Computed values

monoclinic LiPbAuSe2 (P2/c, #13)
functional: r2SCAN+rVV10
unit cell volume (10 atoms): 244.0 Å³

K2ClI (C2/m)
functional: PET-OMAD-S+D3(BJ) (machine-learned potential)
unit cell volume (16 atoms): 543.3 Å³
volume per atom: 33.96 Å³